Calculated properties

Y₂CrPt₃Si₄ (P4̄m2), neutral antisite yttrium on the platinum sublattice (YPt) (4-fold site), 30-atom supercell; r2SCAN+rVV10; density of states N(E) averaged over approximately EF ± 0.4 eV: 0.330 states/eV per atom; spin polarization ratio near the Fermi energy: -0.10 %; total spin magnetic moment of the cell: 9.699 μB; maximum local spin moment: 3.143 μB
Mo₅Si (Cmmm); PBEsol; density of states N(E) averaged over approximately EF ± 0.4 eV: 0.784 states/eV per atom; maximum zone-centre phonon frequency ω_max of the modelled cell: 308.3 cm-1
Fr₂AgF₆ (Fm3̄m), mercury at the silver position (HgAg), substitution level 1/4; r2SCAN (remark: doubtful: a missing or small moment may come from starting with too little spin, or none); density of states N(E) averaged over approximately EF ± 0.4 eV: 0.604 states/eV per atom
V₃Co₂Ga₂ (R3̄m); r2SCAN+rVV10; density of states N(E) averaged over approximately EF ± 0.4 eV: 0.630 states/eV per atom; spin polarization ratio near the Fermi energy: 23.07 %; maximum local spin moment: 1.152 μB